First-principles data

| compound | symmetry | method | remark | magnetic moment [μB per formula unit] |
|---|---|---|---|---|
| La2CoGaO6 | R-3 | r²SCAN+U | - | 0.00 |
| NbWV2S5Te3 | Pm | DFT-LDA | - | 0.00 |
| Y2SnI2 | R-3m | optB86b-vdW | - | 0.00 |
| K2SrTh2Mo6O24 | P-1 | HSE06 hybrid DFT | - | 0.00 |
| L10 PdFe | - | DFT (PBEsol) | - | 3.23 |
| HfSe2 | R-3m | HSE06+D3 | - | 0.00 |
| monoclinic GeAs | C2/m | rev-vdW-DF2 | - | 0.00 |
| TiIrCoCu | F-43m | PBEsol+SOC | - | 0.47 |
| RbNiCrF6 | Imma | r²SCAN+U | the magnetic order is undecided | 1.00 |
| MnFe2VSb(PO4)6 | R3 | r²SCAN+U | - | 5.00 |
| LaPtP | P-6m2 | r2SCAN meta-GGA | - | 0.00 |
| Ca3MoO6 | R3 | r2SCAN meta-GGA | - | 0.00 |
| Li16Hf8WMo7O48 | R3 | r²SCAN+U | - | 0.00 |
| V(HF2)F2 | C2/c | r2SCAN meta-GGA | - | 2.00 |
| SnSb12O20 | I23 | r2SCAN meta-GGA | - | 0.00 |
| YRu2P2 | I4/mmm | r2SCAN meta-GGA | - | 0.00 |
| MnCoPtNi | Pmmm | PW91 | another spin order may be lower | 4.24 |
| AgCuZnSnTe4 | I-4 | HSE06 hybrid DFT | - | 0.00 |
| BaMn2As2O | P4/mmm | AM05 | other calculations of this phase find no net moment | 6.44 |
| BaAu2P4 | Fddd | r2SCAN meta-GGA | - | 0.00 |
| CaCoF5 | P21/c | r²SCAN+U | - | 0.00 |
| Ce2InO2 | I4/mmm | HSE06 hybrid DFT | the magnetic order is undecided | 0.00 |
| PdBe4Zn | Pmma | r2SCAN meta-GGA | - | 0.00 |
| CaLa2IrO6 | P21/m | r2SCAN meta-GGA | the magnetic order is undecided | 1.0 |
| Rb2Te | P-62m | r²SCAN+rVV10 | - | 0.00 |
| TiWS2Te2 | P-6m2 | r²SCAN+rVV10 | - | 0.13 |
| TiV5Co5Ir | Cm | HSE06 hybrid DFT | another spin order may be lower | 10.99 |
| Rb2CdPu3O12 | P-1 | r²SCAN+U | - | 2.00 |
| MgAl2S4 | Pnma | HSEsol | - | 0.00 |
| rock salt LaAs | - | r²SCAN+rVV10 | - | 0.00 |
| YMo2W2Cu3O12 | C2/m | r2SCAN meta-GGA | another spin order may be lower | 4.37 |
| Mn3Ga | Fm-3m | r2SCAN meta-GGA | - | 3.81 |